Computed values

hexagonal Ni2Co3Lu (space group P6/mmm, No. 191) by r²SCAN → crystal density 9.79 g/cm³, decomposition energy (negative if stable) 65 meV per atom, atomisation energy per atom 4.80 eV atom⁻¹, electronic density of states at the Fermi level N(E_F) 0.92 per eV per atom
CsCoTiO4 (space group Pmmn) by r²SCAN+rVV10 → bulk elastic modulus 91 GPa
tetragonal BGa2AlN4 (space group P-42m, No. 111) by PET-OMat-S (machine-learned potential) → formation energy from the elements -0.73 eV atom⁻¹
RuIrCuAg (space group P4mm) by PET-OMat-S (machine-learned potential) → C44 85.95 GPa, polycrystalline Poisson's ratio ν (Hill average) 0.290, longitudinal acoustic velocity (polycrystalline average) 4.633 km/s, isotropic aggregate V_S 2.518 km/s, elastic Debye temperature θ_D 342.5 K
orthorhombic CrK2O2 (space group Immm, No. 71) by r²SCAN → net magnetization 0.00 μ_B/atom
cubic AuRuMgSc (space group F-43m, No. 216) by r²SCAN → net magnetization 0.00 μ_B/atom
monoclinic WAg2O4 (space group Cc, No. 9) by r²SCAN → net magnetization 0.00 μ_B/atom
rhombohedral TiScC2 (space group R-3m, No. 166), wavelength: 633, thickness: 10 by PBEsol, from the optical spectrum → free-carrier plasma energy 6.01 eV